At the r2SCAN level, O6SbTiY (space group P-31c, No. 163) (calculated at 600 K) shows a phonon frequency below which 50% of the heat is carried of 72 cm⁻¹ and a phonon frequency below which 90% of the heat is carried of 200 cm⁻¹.

At the r²SCAN+rVV10 level, Ba2F2Se (space group I4/mmm, No. 139) (calculated at 600 K) shows a phonon frequency below which 50% of the heat is carried of 57 cm⁻¹ and a phonon frequency below which 90% of the heat is carried of 225 cm⁻¹.

According to r²SCAN+rVV10, ordered Hg0.5Cd0.5S (space group R3m, No. 160) (calculated at 300 K) has a phonon frequency below which 50% of the heat is carried of 47 cm⁻¹ and a phonon frequency below which 90% of the heat is carried of 116 cm⁻¹.

According to r²SCAN+rVV10, Zn2SnSe4 (space group I-4) (at 300 K) has a phonon frequency below which 50% of the heat is carried of 39 cm⁻¹ and a phonon frequency below which 90% of the heat is carried of 72 cm⁻¹.

According to r2SCAN, N11P6Rb3 (space group P4132, No. 213) (calculated at 300 K) has a phonon frequency below which 50% of the heat is carried of 56 cm⁻¹ and a phonon frequency below which 90% of the heat is carried of 474 cm⁻¹.

At the r²SCAN+U level, mullite-type Mn2O5Y (calculated at 300 K) shows a phonon frequency below which 50% of the heat is carried of 78 cm⁻¹ and a phonon frequency below which 90% of the heat is carried of 194 cm⁻¹.

According to r2SCAN, θ-NTa (space group P-6m2, No. 187) (calculated at 600 K) has a phonon frequency below which 50% of the heat is carried of 170 cm⁻¹ and a phonon frequency below which 90% of the heat is carried of 222 cm⁻¹.

At the r2SCAN level, Co3Fe2Ge (space group P-3m1, No. 164) (calculated at 300 K) shows a phonon frequency below which 50% of the heat is carried of 164 cm⁻¹ and a phonon frequency below which 90% of the heat is carried of 237 cm⁻¹.

According to r2SCAN, K2MoO8PSm (space group Ibca, No. 73) (calculated at 300 K) has a phonon frequency below which 90% of the heat is carried of 841 cm⁻¹.

At the r2SCAN level, MgAgAs-type LuNiSb (calculated at 600 K) shows a phonon frequency below which 50% of the heat is carried of 62 cm⁻¹ and a phonon frequency below which 90% of the heat is carried of 145 cm⁻¹.

According to r2SCAN, Na1.5Li1.5InF6 garnet (calculated at 300 K) has a phonon frequency below which 50% of the heat is carried of 36 cm⁻¹ and a phonon frequency below which 90% of the heat is carried of 403 cm⁻¹.

At the r2SCAN level, defect chalcopyrite Ga2HgS4 (calculated at 600 K) shows a phonon frequency below which 50% of the heat is carried of 26 cm⁻¹ and a phonon frequency below which 90% of the heat is carried of 98 cm⁻¹.

According to r²SCAN+U, inverse trirutile O6V2W (calculated at 300 K) has a phonon frequency below which 50% of the heat is carried of 78 cm⁻¹ and a phonon frequency below which 90% of the heat is carried of 241 cm⁻¹.

At the r²SCAN+U level, Mg2O8Ta2V (space group C2/c, No. 15) (calculated at 300 K) shows a phonon frequency below which 50% of the heat is carried of 55 cm⁻¹ and a phonon frequency below which 90% of the heat is carried of 220 cm⁻¹.

At the r2SCAN level, CuInMo2O8 (space group C2/c) (at 600 K) shows a phonon frequency below which 50% of the heat is carried of 65 cm⁻¹ and a phonon frequency below which 90% of the heat is carried of 306 cm⁻¹.

According to r2SCAN, Ca8N4S (space group F-43m) (at 300 K) has a phonon frequency below which 50% of the heat is carried of 54 cm⁻¹ and a phonon frequency below which 90% of the heat is carried of 131 cm⁻¹.

At the r²SCAN+U level, CoO4Zn3 (space group Pmn21, No. 31) (calculated at 300 K) shows a phonon frequency below which 50% of the heat is carried of 72 cm⁻¹ and a phonon frequency below which 90% of the heat is carried of 156 cm⁻¹.

According to r2SCAN, tetragonal zircon BiO4V (calculated at 300 K) has a phonon frequency below which 50% of the heat is carried of 66 cm⁻¹ and a phonon frequency below which 90% of the heat is carried of 321 cm⁻¹.

According to r²SCAN+rVV10, Ba2MnAs2 (space group Ibam) (at 300 K) has a phonon frequency below which 50% of the heat is carried of 37 cm⁻¹ and a phonon frequency below which 90% of the heat is carried of 91 cm⁻¹.

According to r2SCAN, Zn3B7O13F (space group R3c) (at 300 K) has a phonon frequency below which 50% of the heat is carried of 70 cm⁻¹ and a phonon frequency below which 90% of the heat is carried of 327 cm⁻¹.

At the r2SCAN level, LaOSe (space group Cmce) (at 600 K) shows a phonon frequency below which 50% of the heat is carried of 59 cm⁻¹ and a phonon frequency below which 90% of the heat is carried of 320 cm⁻¹.

At the r2SCAN level, MgO5Te2 (space group Pbcn, No. 60) (calculated at 300 K) shows a phonon frequency below which 50% of the heat is carried of 44 cm⁻¹ and a phonon frequency below which 90% of the heat is carried of 179 cm⁻¹.

According to r2SCAN, MgO6P2 (space group C2/c, No. 15) (calculated at 300 K) has a phonon frequency below which 50% of the heat is carried of 80 cm⁻¹ and a phonon frequency below which 90% of the heat is carried of 311 cm⁻¹.

According to r²SCAN+rVV10, AlAuTe (space group C2/m, No. 12) (calculated at 300 K) has a phonon frequency below which 50% of the heat is carried of 31 cm⁻¹ and a phonon frequency below which 90% of the heat is carried of 72 cm⁻¹.

According to r²SCAN+rVV10, WMo3Te2Se2S4 (space group P3m1) (at 600 K) has a phonon frequency below which 50% of the heat is carried of 88 cm⁻¹ and a phonon frequency below which 90% of the heat is carried of 141 cm⁻¹.

According to r2SCAN, AsFMnSr (space group P4/nmm, No. 129) (calculated at 300 K) has a phonon frequency below which 50% of the heat is carried of 62 cm⁻¹ and a phonon frequency below which 90% of the heat is carried of 149 cm⁻¹.

According to r2SCAN, Ca2NSbSr (space group P4/mmm, No. 123) (calculated at 300 K) has a phonon frequency below which 50% of the heat is carried of 73 cm⁻¹ and a phonon frequency below which 90% of the heat is carried of 264 cm⁻¹.

According to r2SCAN, BaGa4O7 (space group P63/m, No. 176) (calculated at 300 K) has a phonon frequency below which 50% of the heat is carried of 55 cm⁻¹ and a phonon frequency below which 90% of the heat is carried of 218 cm⁻¹.

According to r2SCAN, Na4Ga3Si3O12Br (space group P-43n) (at 300 K) has a phonon frequency below which 50% of the heat is carried of 35 cm⁻¹ and a phonon frequency below which 90% of the heat is carried of 89 cm⁻¹.

At the r2SCAN level, Cu4K2Se9Y4 (space group C2/m, No. 12) (calculated at 300 K) shows a phonon frequency below which 50% of the heat is carried of 35 cm⁻¹ and a phonon frequency below which 90% of the heat is carried of 103 cm⁻¹.

At the r2SCAN level, O4PdScZn (space group C2/c, No. 15) (calculated at 600 K) shows a phonon frequency below which 50% of the heat is carried of 62 cm⁻¹ and a phonon frequency below which 90% of the heat is carried of 164 cm⁻¹.

According to r2SCAN, BCl6Sc4 (space group Pbam, No. 55) (calculated at 600 K) has a phonon frequency below which 50% of the heat is carried of 65 cm⁻¹ and a phonon frequency below which 90% of the heat is carried of 164 cm⁻¹.